crystal	symmetry	functional	result
Na4Y3InSe8	R-3m, No. 166	r2SCAN+rVV10	Y-site Vzz 1.05 ×10²¹ V/m²; electric field gradient asymmetry η at the yttrium nucleus 0.18; In-site Vzz -0.64 ×10²¹ V/m²; electric field gradient asymmetry η at the indium nucleus 0.00; absolute value of eQV_zz/h at the indium nucleus 11.9 MHz; highest NQR transition frequency for In 1.98 MHz
Mg5ZnSn4	P4/mmm, No. 123	DFT (r2SCAN)	Zn-site Vzz 0.57 ×10²¹ V/m²; electric field gradient asymmetry η at the zinc nucleus 0.00; absolute value of eQV_zz/h at the zinc nucleus 1.68 MHz; highest NQR transition frequency for Zn 0.503 MHz
ZrIrSi	P-62m, No. 189	DFT (r2SCAN)	Zr-site Vzz -1.64 ×10²¹ V/m²; absolute value of eQV_zz/h at the zirconium nucleus 6.96 MHz; highest NQR transition frequency for Zr 2.06 MHz
Ba2Nb5O9	P4/mmm, No. 123	DFT (r2SCAN)	Ba-site Vzz -0.57 ×10²¹ V/m²; electric field gradient asymmetry η at the barium nucleus 0.00; absolute value of eQV_zz/h at the barium nucleus 3.27 MHz; highest NQR transition frequency for Ba 1.63 MHz
SrRuPF	P4/nmm	DFT (r2SCAN)	Sr-site Vzz -2.38 ×10²¹ V/m²; electric field gradient asymmetry η at the strontium nucleus 0.00; absolute value of eQV_zz/h at the strontium nucleus 17.5 MHz; highest NQR transition frequency for Sr 2.92 MHz; Ru-site Vzz 5.17 ×10²¹ V/m²; electric field gradient asymmetry η at the ruthenium nucleus 0.00
CrRh3Se4	P-43m, No. 215	DFT (r2SCAN)	Se-site Vzz -14.6 ×10²¹ V/m²; electric field gradient asymmetry η at the selenium nucleus 0.01
AcTiAsO2	Cmcm	DFT (r2SCAN)	Ac-site Vzz 22.5 ×10²¹ V/m²; electric field gradient asymmetry η at the actinium nucleus 0.83; Ti-site Vzz -15.7 ×10²¹ V/m²; electric field gradient asymmetry η at the titanium nucleus 0.01; absolute value of eQV_zz/h at the titanium nucleus 93.5 MHz; highest NQR transition frequency for Ti 20.0 MHz
Cu3TeS4	Pmn21, No. 31	DFT (r2SCAN)	Te-site Vzz -8.86 ×10²¹ V/m²; electric field gradient asymmetry η at the tellurium nucleus 0.43
Cs2Hg3Ge2S8	P-1, No. 2	r2SCAN+rVV10	Cs-site Vzz -3.85 ×10²¹ V/m²; electric field gradient asymmetry η at the cesium nucleus 0.79; absolute value of eQV_zz/h at the cesium nucleus 0.319 MHz; highest NQR transition frequency for Cs 0.064 MHz; Ge-site Vzz 2.09 ×10²¹ V/m²; electric field gradient asymmetry η at the germanium nucleus 0.53
NaCuAlF6	C2/c	r2SCAN+U	Na-site Vzz 0.54 ×10²¹ V/m²; electric field gradient asymmetry η at the sodium nucleus 0.46; absolute value of eQV_zz/h at the sodium nucleus 1.37 MHz; highest NQR transition frequency for Na 0.707 MHz; Cu-site Vzz 30.2 ×10²¹ V/m²; electric field gradient asymmetry η at the copper nucleus 0.08
TlAg2InSe4	I-4, No. 82	r2SCAN+rVV10	Tl-site Vzz -1.22 ×10²¹ V/m²; electric field gradient asymmetry η at the thallium nucleus 0.00; electric field gradient asymmetry η at the indium nucleus 0.00
Li4Co2OF7	Pc, No. 7	r2SCAN+U	O-site Vzz 3.96 ×10²¹ V/m²; electric field gradient asymmetry η at the oxygen nucleus 0.63; absolute value of eQV_zz/h at the oxygen nucleus 2.45 MHz; highest NQR transition frequency for O 0.690 MHz